First-principles data

* monoclinic PtTa2Te6 (C2/m, No. 12): MS-B86bl (remark: doubtful: it includes the strain energy of another functional's geometry) formation energy -0.4 eV atom⁻¹
* monoclinic Ca2Fe3MnO12Sr2 (Pm, No. 6): r²SCAN+U formation energy -2.3 eV atom⁻¹
* orthorhombic As2S5 (diarsenic pentasulfide) (Fdd2, No. 43): DFT (r2SCAN) formation energy -0.1 eV atom⁻¹; vs experiment: As2S5 (amorphous): formation enthalpy -34.76 kcal/mol (298 K)
* Hf5Sn3 (P63/mcm): DFT (r2SCAN) formation energy -0.4 eV atom⁻¹
* orthorhombic C12H17ClN3O6 (Fdd2, No. 43): r²SCAN+rVV10 formation energy -0.1 eV atom⁻¹
* monoclinic zinc diarsenide: MS2 formation energy -0.1 eV atom⁻¹; vs experiment: formation enthalpy -0.144 eV/atom (single crystal, 298.15 K)
* La4Rh2Pd5 (P2/m): DFT (r2SCAN) formation energy -0.8 eV atom⁻¹
* AgBi(CO3)2 (C2/c): DFT (r2SCAN) formation energy -1.2 eV atom⁻¹
* rhombohedral Ag3BiMg4 (R-3m, No. 166): DFT (r2SCAN) formation energy -0.2 eV atom⁻¹
* Y2Rh3GaSi4 (P-4m2): DFT (r2SCAN) formation energy -1.0 eV atom⁻¹
* tetragonal CsMgSb (P4/nmm, No. 129): SCAN (remark: doubtful: it includes the strain energy of another functional's geometry) formation energy -0.7 eV atom⁻¹
* layered antiperovskite Br3Li7O2: DFT (PBEsol) formation energy -1.8 eV atom⁻¹
* YbInBr4 (P2/m): r²SCAN+rVV10 formation energy -1.5 eV atom⁻¹
* CuZn2GaS4 (I-42m): hybrid DFT (HSE06) formation energy -0.9 eV atom⁻¹
* hexagonal Ga4Ta5 (P63/mcm, No. 193): DFT (r2SCAN) formation energy -0.3 eV atom⁻¹
* tetragonal Bi2FePdZr2 (I-42d, No. 122): DFT (r2SCAN) formation energy -0.4 eV atom⁻¹